First-principles data

## wadsleyite-type manganese orthogermanate
r2SCAN+U results
unit cell volume: 641.2 Å³
number of atoms in the cell: 56

## orthorhombic SrNiRuSiGe (C222₁, No. 20)
DFT (PBEsol) results
unit cell volume (Z = 4): 347.9 Å³

## orthorhombic MgSiAsP (I2₁2₁2₁, No. 24)
DFT (PBEsol) results
unit cell volume (Z = 4): 351.7 Å³
volume per atom: 21.98 Å³

## rhombohedral Sr₂RhGa (R3m, No. 160)
r2SCAN meta-GGA results
unit cell volume (hexagonal axes): 395.5 Å³
number of formula units Z: 3
volume per atom: 32.96 Å³